CuHg2AlS4 [I-4], p-type conduction / r2SCAN+SOC (remark: The undoped crystal's own electrons and holes change the coefficient by 10 μV/K or more up to 10¹⁹ per cm³ at 600 K and up to 10²⁰ at 900 K, and the second set's often at heavier doping and lower temperature too. Those values, of which some even have their sign reversed, hang on the gap, and on giving electrons and holes the same relaxation time. r2SCAN usually makes a gap too narrow. HSE06 gives these bands a gap of 1.33 eV) / Seebeck coefficient (1e+18 cm⁻³ doping, 600 K): 131 μV K⁻¹ / Seebeck coefficient (1e+19 cm⁻³ doping, 600 K): 528 μV K⁻¹ / Seebeck coefficient (1e+20 cm⁻³ doping, 600 K): 347 μV K⁻¹ / Seebeck coefficient (1e+21 cm⁻³ doping, 600 K): 169 μV K⁻¹
YbZnPb [P63mc], n-type conduction / r2SCAN+SOC (remark: The undoped crystal's own electrons and holes change the coefficient by 10 μV/K or more up to 10²¹ per cm³ at 300 K, up to 10²¹ at 600 K and up to 10²¹ at 900 K, and the second set's often at heavier doping and lower temperature too. Those values hang on the overlap, and on giving electrons and holes the same relaxation time. r2SCAN can close a real gap) / Seebeck coefficient (1e+18 cm⁻³ doping, 600 K): -69 μV K⁻¹ / Seebeck coefficient (1e+19 cm⁻³ doping, 600 K): -69 μV K⁻¹ / Seebeck coefficient (1e+20 cm⁻³ doping, 600 K): -68 μV K⁻¹ / Seebeck coefficient (1e+21 cm⁻³ doping, 600 K): -59 μV K⁻¹